r2SCAN+U gives NdCuO3 (No. 62) a density ρ of 6.92 g/cm³.
r2SCAN+rVV10 with HSE06 band edges predicts that Se on a lattice site (Se_P) in fibrous red P (Wyckoff site 2i, x = 0.29, y = 0.37, z = 0.33) has a (+1/0) donor level above the valence band of 1.06 eV, a (+1/0) donor level below the conduction band of 1.29 eV, a (0/-1) acceptor level above the valence band of 1.82 eV and a (0/-1) acceptor level below the conduction band of 0.53 eV.
r2SCAN gives Sc3AuAl3Ge2 (No. 189) a modulus of rigidity (G) of 53.2 GPa, an elastic modulus (E) of 136 GPa, a Poisson's coefficient ν of 0.28, a density ρ of 5.76 g/cm³, a bulk modulus B of 103 GPa and a universal anisotropy index A^U of 0.47.
r2SCAN predicts that Y2WO3(SeO3)3 (No. 2) has an energy separation ΔE to the next valence band of 0.03 eV.
r2SCAN gives Mn2MoO5 (No. 141) a maximum on-site magnetic moment of 4.08 μB, a net magnetization of 0.00 T and an energy change from FM to the most stable non-FM ordering of -80 meV per magnetic atom.
revTPSS predicts that Ta6FeAl2 (No. 189) has a computed band gap E_g of 0.00 eV.
r2SCAN gives Sr3Pt2Zn9 (Immm) a free-carrier plasma energy without interband screening of 4.19 eV, a smallest principal value of unscreened ħω_p of 3.48 eV, a lowest plasmon frequency of 11.68 eV, a plasmonic quality factor −ε_1/ε_2 at 633 nm of 0.82, a solar energy absorption of an opaque layer of 30 % and a visible light transmittance of a 10 nm film of 33 %.
r2SCAN predicts that VMn5Al4 (No. 123) has a free-carrier plasma energy without interband screening of 4.56 eV, a smallest principal value of unscreened ħω_p of 3.32 eV, a lowest plasmon frequency of 16.96 eV, a solar energy absorption of an opaque layer of 45 %, a visible light transmittance of a 10 nm film of 25 % and a spectral width of the indefinite-permittivity range of 0.00 eV.